r2SCAN+rVV10 run on CuCoSe2Br4 [Fdd2] finished: conventional cell volume (Z = 8) = 1527 Å³, volume per atom = 23.86 Å³
r2SCAN run on Ca2AlZr3N4 [P63/mmc] finished: cell volume V = 301.2 Å³, number of atoms in the cell = 20
r2SCAN run on Rb2TaSBr5 [I4mm] finished: unit cell volume = 589.0 Å³, number of formula units Z = 2
PET-OMat-S (machine-learned potential) run on AuTaN2 [R-3m] finished: unit-cell volume (hexagonal axes, Z = 3) = 163.2 Å³